First-principles data

## Ba2PrRuO6 (C2/m, No. 12), for T = 300 K
r2SCAN results
κ_L,a: 1.9 W/(m·K)
κ_L,b: 1.8 W/(m·K)
phonon thermal conductivity parallel to c: 2.0 W/(m·K)

## RbUO3Cl (P21/m, No. 11), for T = 300 K
r2SCAN results
κ_L,a: 0.62 W/(m·K)
κ_L,b: 2.1 W/(m·K)
phonon thermal conductivity parallel to c: 0.37 W/(m·K)

## Zn2SiSe4 (I-42m, No. 121), for T = 600 K
r2SCAN results
phonon thermal conductivity: 3.5 W/(m·K)
isotopically pure lattice thermal conductivity: 3.5 W/(m·K)
lattice thermal conductivity at a crystallite size of 100 nm: 2.2 W/(m·K)
lattice heat diffusivity: 2.1 mm²/s
volumetric heat capacity at constant volume: 1.69 MJ/(m³ K)
heat-capacity-weighted mean anharmonic linewidth relative to frequency (%): 2.5

## alpha-iron(III) fluoride, for T = 600 K
r2SCAN+U results
phonon thermal conductivity: 3.3 W/(m·K)
isotopically pure lattice thermal conductivity: 3.3 W/(m·K)
lattice thermal conductivity at a crystallite size of 100 nm: 3.0 W/(m·K)
lattice heat diffusivity: 1.1 mm²/s
volumetric heat capacity at constant volume: 3.07 MJ/(m³ K)
heat-capacity-weighted mean anharmonic linewidth relative to frequency (%): 6.4

## RbGeIO6 (P312, No. 149), for T = 600 K
r2SCAN results
phonon thermal conductivity: 2.8 W/(m·K)
isotopically pure lattice thermal conductivity: 2.9 W/(m·K)
lattice thermal conductivity at a crystallite size of 100 nm: 2.5 W/(m·K)
lattice heat diffusivity: 1.2 mm²/s
volumetric heat capacity at constant volume: 2.41 MJ/(m³ K)
heat-capacity-weighted mean anharmonic linewidth relative to frequency (%): 2.9

## nickel tantalate (NiTa2O6) (P42/mnm, No. 136), for T = 600 K
r2SCAN+U results
phonon thermal conductivity: 3.2 W/(m·K)
isotopically pure lattice thermal conductivity: 3.2 W/(m·K)
lattice thermal conductivity at a crystallite size of 100 nm: 2.8 W/(m·K)
lattice heat diffusivity: 0.94 mm²/s
volumetric heat capacity at constant volume: 3.37 MJ/(m³ K)
heat-capacity-weighted mean anharmonic linewidth relative to frequency (%): 7.4

## CdIn4P4S (R3m, No. 160), for T = 600 K
r2SCAN+rVV10 results
phonon thermal conductivity: 8.2 W/(m·K)
isotopically pure lattice thermal conductivity: 8.2 W/(m·K)
lattice thermal conductivity at a crystallite size of 100 nm: 4.4 W/(m·K)
lattice heat diffusivity: 5.1 mm²/s
volumetric heat capacity at constant volume: 1.59 MJ/(m³ K)
heat-capacity-weighted mean anharmonic linewidth relative to frequency (%): 1.4

## potassium thioarsenite (K3AsS3) (P213, No. 198), for T = 300 K
r2SCAN+rVV10 results
phonon thermal conductivity: 0.43 W/(m·K)
isotopically pure lattice thermal conductivity: 0.44 W/(m·K)
lattice thermal conductivity at a crystallite size of 100 nm: 0.40 W/(m·K)
lattice heat diffusivity: 0.32 mm²/s
volumetric heat capacity at constant volume: 1.36 MJ/(m³ K)
heat-capacity-weighted mean anharmonic linewidth relative to frequency (%): 5.6

## cobalt metastannate (CoSnO3) (R-3, No. 148), for T = 600 K
r2SCAN+U results
κ_L,a: 5.3 W/(m·K)
κ_L,b: 5.3 W/(m·K)
phonon thermal conductivity parallel to c: 4.7 W/(m·K)

## AlSbSe4 (C2/m), at 300 K
r2SCAN+rVV10 results
remark: metallic, and in good metals electrons carry most of the heat; the lattice part leaves out scattering by electrons, so may be too high
phonon thermal conductivity: 6.5 W/(m·K)
isotopically pure lattice thermal conductivity: 6.6 W/(m·K)
lattice thermal conductivity at a crystallite size of 100 nm: 4.1 W/(m·K)
lattice heat diffusivity: 4.1 mm²/s
volumetric heat capacity at constant volume: 1.60 MJ/(m³ K)
heat-capacity-weighted mean anharmonic linewidth relative to frequency (%): 2.1

## PdGaF6 (P-1, No. 2), for T = 600 K
r2SCAN results
phonon thermal conductivity: 4.6 W/(m·K)
isotopically pure lattice thermal conductivity: 4.6 W/(m·K)
lattice thermal conductivity at a crystallite size of 100 nm: 3.9 W/(m·K)
lattice heat diffusivity: 1.4 mm²/s
volumetric heat capacity at constant volume: 3.26 MJ/(m³ K)
heat-capacity-weighted mean anharmonic linewidth relative to frequency (%): 6.2

## AuIrS2 (R-3m, No. 166), for T = 600 K
r2SCAN results
κ_L,a: 16 W/(m·K)
κ_L,b: 16 W/(m·K)
phonon thermal conductivity parallel to c: 15 W/(m·K)

## Dy3WO6(BO3) (P63, No. 173), for T = 600 K
r2SCAN results
phonon thermal conductivity: 1.7 W/(m·K)
isotopically pure lattice thermal conductivity: 1.7 W/(m·K)
lattice thermal conductivity at a crystallite size of 100 nm: 1.5 W/(m·K)
lattice heat diffusivity: 0.53 mm²/s
volumetric heat capacity at constant volume: 3.16 MJ/(m³ K)
heat-capacity-weighted mean anharmonic linewidth relative to frequency (%): 5.4

## Bi3Se4Br (C2/m, No. 12), for T = 300 K
r2SCAN+rVV10 results
phonon thermal conductivity: 0.85 W/(m·K)
isotopically pure lattice thermal conductivity: 0.85 W/(m·K)
lattice thermal conductivity at a crystallite size of 100 nm: 0.69 W/(m·K)
lattice heat diffusivity: 0.60 mm²/s
volumetric heat capacity at constant volume: 1.40 MJ/(m³ K)
heat-capacity-weighted mean anharmonic linewidth relative to frequency (%): 3.1

## YAsP4 (P21/m, No. 11), for T = 600 K
r2SCAN results
κ_L,a: 3.2 W/(m·K)
κ_L,b: 4.3 W/(m·K)
phonon thermal conductivity parallel to c: 4.3 W/(m·K)

## MgCdGe2As4 (I-4, No. 82), for T = 600 K
r2SCAN+rVV10 results
κ_L,a: 3.9 W/(m·K)
κ_L,b: 3.9 W/(m·K)
phonon thermal conductivity parallel to c: 3.6 W/(m·K)

## CaAsP2 (P-1), at 300 K
r2SCAN results
phonon thermal conductivity: 4.1 W/(m·K)
isotopically pure lattice thermal conductivity: 4.2 W/(m·K)
lattice thermal conductivity at a crystallite size of 100 nm: 2.8 W/(m·K)
lattice heat diffusivity: 2.4 mm²/s
volumetric heat capacity at constant volume: 1.74 MJ/(m³ K)
heat-capacity-weighted mean anharmonic linewidth relative to frequency (%): 1.3

## NiTaO4 (I41md, No. 109), for T = 600 K
r2SCAN+U results
κ_L,a: 3.7 W/(m·K)
κ_L,b: 3.7 W/(m·K)
phonon thermal conductivity parallel to c: 4.7 W/(m·K)

## CaMg2ZnF8 (Cmmm, No. 65), for T = 600 K
r2SCAN results
κ_L,a: 3.4 W/(m·K)
κ_L,b: 2.5 W/(m·K)
phonon thermal conductivity parallel to c: 4.0 W/(m·K)

## NaNbSe2 (P63/mmc), at 300 K
r2SCAN results
κ_L,a: 12 W/(m·K)
κ_L,b: 12 W/(m·K)
phonon thermal conductivity parallel to c: 3.9 W/(m·K)

## Mg5CdO6 (C2/m, No. 12), for T = 300 K
r2SCAN results
κ_L,a: 9.4 W/(m·K)
κ_L,b: 8.2 W/(m·K)
phonon thermal conductivity parallel to c: 10 W/(m·K)

## orthorhombic samarium manganite, for T = 600 K
r2SCAN+U results
phonon thermal conductivity: 3.4 W/(m·K)
isotopically pure lattice thermal conductivity: 3.4 W/(m·K)
lattice thermal conductivity at a crystallite size of 100 nm: 2.8 W/(m·K)
lattice heat diffusivity: 1.0 mm²/s
volumetric heat capacity at constant volume: 3.30 MJ/(m³ K)
heat-capacity-weighted mean anharmonic linewidth relative to frequency (%): 4.0

## CuRhSnS4 (Imma, No. 74), for T = 600 K
r2SCAN results
phonon thermal conductivity: 3.4 W/(m·K)
isotopically pure lattice thermal conductivity: 3.4 W/(m·K)
lattice thermal conductivity at a crystallite size of 100 nm: 2.2 W/(m·K)
lattice heat diffusivity: 1.6 mm²/s
volumetric heat capacity at constant volume: 2.15 MJ/(m³ K)
heat-capacity-weighted mean anharmonic linewidth relative to frequency (%): 3.1

## BaMoO3(SeO3) (P21/c, No. 14), for T = 300 K
r2SCAN results
κ_L,a: 0.78 W/(m·K)
κ_L,b: 1.3 W/(m·K)
phonon thermal conductivity parallel to c: 1.1 W/(m·K)